First-principles data

Compound, Symmetry, Functional, Frequency of the strongest IR mode [cm^-1], Integrated intensity of the strongest infrared absorption band [km/mol], sum of infrared (IR) band intensities [km/mol], Highest LO frequency of the IR-active modes [cm^-1]
BaSnF6, R-3, r²SCAN, 531, 605, 1663, 602
Na3Co2SbO6, C2/m, r2SCAN+U and HSE06, 379, 1254, 5353, 640
tetragonal gold(I) bromide, P4_2/ncm, r2SCAN+rVV10 and r2SCAN, 181, 13.2, 37.7, 239
CuInO(PO4), Pnma, r2SCAN and HSE06, 962, 1217, 5705, 1184
trigonal Ce2N2Se, P-3m1, r²SCAN, 313, 6514, 9444, 566
clinopyroxene NaMnGe2O6, -, r2SCAN+U and HSE06, 727, 1363, 6948, 934
I-copper tungsten selenide, -, r2SCAN+rVV10 and r2SCAN, 301, 189, 229, 308
orthorhombic V2Te2O9, Fdd2, r²SCAN, 637, 2350, 15246, 1009